Simulation summary

Within r²SCAN with spin–orbit coupling, holes in beta-CdP2 [P43212] is found to have a thermoelectric power at 600 K and a carrier density of 1e+18 cm⁻³ of 704 μV K⁻¹, a thermoelectric power at 600 K and a carrier density of 1e+19 cm⁻³ of 506 μV K⁻¹, a thermoelectric power at 600 K and a carrier density of 1e+20 cm⁻³ of 310 μV K⁻¹ and a thermoelectric power at 600 K and a carrier density of 1e+21 cm⁻³ of 127 μV K⁻¹.
Within r²SCAN with spin–orbit coupling, valence-band holes in ZnCa5O6 [C2/m, #12] is found to have a thermoelectric power at 600 K and a carrier density of 1e+18 cm⁻³ of 876 μV K⁻¹, a thermoelectric power at 600 K and a carrier density of 1e+19 cm⁻³ of 678 μV K⁻¹, a thermoelectric power at 600 K and a carrier density of 1e+20 cm⁻³ of 480 μV K⁻¹ and a thermoelectric power at 600 K and a carrier density of 1e+21 cm⁻³ of 282 μV K⁻¹.
Holes in InBi [P4/nmm] was studied in HSE06 with spin–orbit coupling, where its thermoelectric power at 600 K and a carrier density of 1e+18 cm⁻³ equals 44 μV K⁻¹, its thermoelectric power at 600 K and a carrier density of 1e+19 cm⁻³ equals 45 μV K⁻¹, its thermoelectric power at 600 K and a carrier density of 1e+20 cm⁻³ equals 50 μV K⁻¹ and its thermoelectric power at 600 K and a carrier density of 1e+21 cm⁻³ equals 41 μV K⁻¹.
Within HSE06 with spin–orbit coupling, electrons as charge carriers in Y3Si6N11 [P4bm, #100] is found to have a thermoelectric power at 600 K and a carrier density of 1e+18 cm⁻³ of -724 μV K⁻¹, a thermoelectric power at 600 K and a carrier density of 1e+19 cm⁻³ of -526 μV K⁻¹, a thermoelectric power at 600 K and a carrier density of 1e+20 cm⁻³ of -328 μV K⁻¹ and a thermoelectric power at 600 K and a carrier density of 1e+21 cm⁻³ of -133 μV K⁻¹.
Within HSE06 with spin–orbit coupling, valence-band holes in YBiB2O6 [R-3, #148] is found to have a thermoelectric power at 600 K and a carrier density of 1e+18 cm⁻³ of 803 μV K⁻¹, a thermoelectric power at 600 K and a carrier density of 1e+19 cm⁻³ of 605 μV K⁻¹, a thermoelectric power at 600 K and a carrier density of 1e+20 cm⁻³ of 406 μV K⁻¹ and a thermoelectric power at 600 K and a carrier density of 1e+21 cm⁻³ of 209 μV K⁻¹.
Valence-band holes in RbAlN4H8 [P4/n, #85] was studied in r²SCAN with spin–orbit coupling (remark: The holes are so heavy that they may hop rather than move in bands, which the calculation assumes), where its thermoelectric power at 600 K and a carrier density of 1e+18 cm⁻³ equals 805 μV K⁻¹, its thermoelectric power at 600 K and a carrier density of 1e+19 cm⁻³ equals 606 μV K⁻¹, its thermoelectric power at 600 K and a carrier density of 1e+20 cm⁻³ equals 408 μV K⁻¹ and its thermoelectric power at 600 K and a carrier density of 1e+21 cm⁻³ equals 207 μV K⁻¹.
Electrons as charge carriers in Mg2Te3O8 [C2/c, #15] was studied in HSE06 with spin–orbit coupling, where its thermoelectric power at 600 K and a carrier density of 1e+18 cm⁻³ equals -743 μV K⁻¹, its thermoelectric power at 600 K and a carrier density of 1e+19 cm⁻³ equals -545 μV K⁻¹, its thermoelectric power at 600 K and a carrier density of 1e+20 cm⁻³ equals -348 μV K⁻¹ and its thermoelectric power at 600 K and a carrier density of 1e+21 cm⁻³ equals -152 μV K⁻¹.
Electrons as charge carriers in Mo2ZnO7 [P2_1, #4] was studied in HSE06 with spin–orbit coupling, where its thermoelectric power at 600 K and a carrier density of 1e+18 cm⁻³ equals -787 μV K⁻¹, its thermoelectric power at 600 K and a carrier density of 1e+19 cm⁻³ equals -588 μV K⁻¹, its thermoelectric power at 600 K and a carrier density of 1e+20 cm⁻³ equals -390 μV K⁻¹ and its thermoelectric power at 600 K and a carrier density of 1e+21 cm⁻³ equals -192 μV K⁻¹.